{"compound": "CuGeSe3", "space_group": "P21/m", "method": "r²SCAN+rVV10", "colour CIELAB (L*)": 61, "colour CIELAB (a*)": 2, "colour CIELAB (b*)": 5, "colour CIELAB (C*)": 5}
{"compound": "Tm₅NiPb₃", "space_group": "P6₃/mcm", "method": "DFT-r2SCAN", "colour CIELAB (L*)": 74, "colour CIELAB (a*)": 5, "colour CIELAB (b*)": -4, "colour CIELAB (C*)": 6}